DFT results

r2SCAN+rVV10 predicts that orthorhombic Rb5PSe4F2 (space group Amm2) has a distance to the next valence band of 0.10 eV. r²SCAN gives Na3Y(CO3)3 (space group Ama2) a distance to the next valence band of 0.15 eV. r²SCAN predicts that rhombohedral InNaSe2 (space group R-3m) has a distance to the next valence band of 0.00 eV. r2SCAN+rVV10 predicts that monoclinic Ag2Na2KBr5 (space group C2/m) has a distance to the next valence band of 0.00 eV.